r2SCAN run on tetragonal Cu2CaGeS4 [I-42m, #121] finished: largest shear thickness coupling k2 = 14.7 %, largest clamped film e31f = 0.87 C/m², largest harvesting figure = 8.1 GPa
r2SCAN run on hexagonal ScLuO3 [P63cm, #185] finished: largest shear thickness coupling k2 = 0.3 %, largest clamped film e31f = 0.20 C/m², largest harvesting figure = 0.3 GPa